La2O2S (space group P63/mmc) was studied in r2SCAN meta-GGA, where its average Bader volume per La atom equals 19.7 Å^3, its average Bader volume per O atom equals 15.4 Å^3 and its average Bader volume per S atom equals 30.0 Å^3.

MgTi2(PO4)3 (space group R-3c) was studied in r2SCAN meta-GGA, where its Ti local moment equals 0.36 μB.

orthorhombic Ca3SiO (110) covered by hexagonal zinc oxide (0001)A was studied in r2SCAN+rVV10, where its work of separation (WoS) equals 2.29 J/m^2 and its shortest interatomic distance across the interface equals 2.27 Å.

Within r2SCAN+rVV10, monoclinic Zn3Mo2O9 (001) covered by tetragonal barium peroxide (110) is found to have a work of separation (WoS) of 0.683 J/m^2, a shortest interatomic distance across the interface of 1.97 Å and an interface dipole potential step ΔV of -1.63 eV.

Within DFT-LDA, BaPdSn2 (space group R-3m) (remark: without LO-TO splitting) is found to have a maximum zone-center phonon frequency (no LO-TO splitting) of 166 cm^-1.

Sc5NiIn2 (space group Pbam) was studied in r2SCAN meta-GGA, where its minimum scandium–nickel bond distance d_min equals 2.59 Å and its minimum scandium–indium bond distance d_min equals 2.95 Å.

Within MACE-MPA-0 (machine-learned potential), ScMg3 (space group P63/mmc) is found to have an enthalpy of formation of -0.03 eV per atom.

Within PET-OMAD-S (machine-learned potential), Pt5Cd (space group Cmmm) (remark: without LO-TO splitting) is found to have a maximum zone-center phonon frequency (no LO-TO splitting) of 192 cm^-1.

Within r2SCAN with spin–orbit coupling, CaMg2As2 (space group P-3m1) is found to have a S_a (undoped, 900 K) of -577 μV K⁻¹ and a thermopower S (undoped, c direction, 900 K) of 589 μV K⁻¹.

Within PBEsol+SOC, HfSe (space group P-6m2) (constrained to the TiSe lattice) is found to have an electronic density of states near the Fermi level (within about 0.2 eV) of 0.080 states/eV per atom.

PdIn2 (space group I4/mcm) was studied in HSE12s, where its lowest zone-centre optic mode frequency (negative when imaginary) equals 77.56 cm^-1.

Within r2SCAN meta-GGA, Mg2IrCu (space group P4/mmm) is found to have a minimum magnesium–copper bond distance d_min of 2.68 Å and a minimum magnesium–iridium bond distance d_min of 2.68 Å.

V2Ni9Sb (space group P4/mmm) was studied in r2SCAN meta-GGA, where its D(E_F) with spin-orbit interaction equals 0.81 per eV per atom.

the B11 TiAu (111) surface (space group P4/nmm) was studied in r2SCAN meta-GGA, where its WF equals 4.08 eV.

Within HSE06 with spin–orbit coupling, electron carriers in Hf2ZrN4 (space group Cmcm) is found to have a Seebeck coefficient (1e+18 cm⁻³ doping, 300 K) of -453 μV K⁻¹, a Seebeck coefficient (1e+19 cm⁻³ doping, 300 K) of -260 μV K⁻¹, a Seebeck coefficient (1e+20 cm⁻³ doping, 300 K) of -95 μV K⁻¹ and a Seebeck coefficient (1e+21 cm⁻³ doping, 300 K) of -20 μV K⁻¹.

Within HSE06 hybrid DFT, a Nb(W) center in double perovskite Ca2MgWO6 is found to have a (+1/-1) charge transition level above the VBM of 1.11 eV and a (+1/-1) charge transition level below the CBM of 3.74 eV.

Ag2Al2S3Te (space group C2) was studied in DFT (PBEsol), where its enthalpy of formation equals -0.62 eV per atom.

Electron carriers in LaBN2 (space group P-1) was studied in r2SCAN with spin–orbit coupling, where its largest ratio of power factor to scattering time at room temperature equals 8.3 ×10¹⁰ W/(m K² s), its largest ratio of power factor to scattering time at 600 K equals 17 ×10¹⁰ W/(m K² s) and its largest ratio of power factor to scattering time at 900 K equals 20 ×10¹⁰ W/(m K² s).

Within r2SCAN meta-GGA, YScPt (space group P-62m) is found to have an yttrium 4d density of states at the Fermi energy per eV per yttrium atom of 0.99, a scandium 3d density of states at the Fermi energy per eV per scandium atom of 1.17 and a platinum 5d density of states at the Fermi energy per eV per platinum atom of 0.15.

Within r2SCAN meta-GGA, aluminogermanate sodalite Na4Al3Ge3O12I is found to have a stiffness coefficient c11 of 81.7 GPa, a stiffness coefficient c12 of 45.9 GPa and a stiffness coefficient c44 of 31.2 GPa.

Within PET-MAD-S 1.6 (machine-learned potential), BaSrLa2Pt8 (space group Immm) is found to have a lowest zone-centre optic mode frequency (negative when imaginary) of 36.18 cm^-1.

Nb4CP2 (space group P-62m) was studied in r2SCAN meta-GGA, where its real permittivity ε′ at 633 nm equals 4.2 and its imaginary relative permittivity (2nk) at 633 nm equals 25.

Within mBEEF, the La5Ga2 (001) surface (space group C2/c) (d_slab = 13.0 Å) is found to have a WF of 3.12 eV.

Within r2SCAN+rVV10, P6/mmm LaGa2(10-12) on Pnnm RuAs2(101) (remark: this method failed a lab check: work of separation) is found to have a work of separation (WoS) of 2.47 J/m^2.

Na2CrSiO4(CO3) (space group P21/m) was studied in r2SCAN+U, where its calculated lowest direct bandgap equals 0.89 eV.

Within r2SCAN meta-GGA, Y3AlO6 (space group Cmc21) is found to have an aluminum electric field gradient (V_zz) of -1.41 ×10²¹ V/m², an aluminum electric field gradient (EFG) asymmetry parameter of 0.39, a size of the Al NMR quadrupolar coupling C_Q of 4.98 MHz and a highest pure quadrupole resonance frequency of aluminum of 1.45 MHz.

Au4ZnGa (space group Cmc21) was studied in r2SCAN meta-GGA, where its calculated E_g^SOC equals 0.00 eV.

Hf4GaC2S (space group P-6m2) was studied in r2SCAN meta-GGA, where its bulk elastic modulus equals 163 GPa.

Within r2SCAN meta-GGA, Ba2In5Ge3 (space group P-4m2) is found to have a stiffness coefficient c11 of 62.7 GPa, a stiffness coefficient c12 of 46.2 GPa, a stiffness coefficient c13 of 27.7 GPa, a stiffness coefficient c33 of 75.7 GPa, a stiffness coefficient c44 of 19.6 GPa and a stiffness coefficient c66 of 17.9 GPa.

Positive charge carriers (holes) in ordered SiSe0.5S1.5 (space group Cm) was studied in r2SCAN with spin–orbit coupling, where its largest ratio of power factor to scattering time at room temperature equals 12 ×10¹⁰ W/(m K² s), its largest ratio of power factor to scattering time at 600 K equals 23 ×10¹⁰ W/(m K² s) and its largest ratio of power factor to scattering time at 900 K equals 30 ×10¹⁰ W/(m K² s).

Within r2SCAN+rVV10 with HSE06 band edges, an Al(Mg) center in Mg2In2Se5 (space group P-3m1) (in the growth environment that most promotes this defect) is found to have an E_form (E_F at midgap) of -0.31 eV.

Within r2SCAN meta-GGA, LaClF2 (space group Cmcm) is found to have a formation energy relative to the convex hull of 4 meV atom⁻¹, a cohesive energy E_c of 5.68 eV per atom and a crystallographic density D_x of 4.73 g cm⁻³.